| Formula | Symmetry | Theory | Mean Bader effective charge Q$_B$ of Mg [e] | Mean Bader effective charge Q$_B$ of Ni [e] | Mean Bader effective charge Q$_B$ of F [e] |
|---|---|---|---|---|---|
| MgNiF$_5$ | #15 | r²SCAN+U | 1.81 | 1.79 | -0.72 |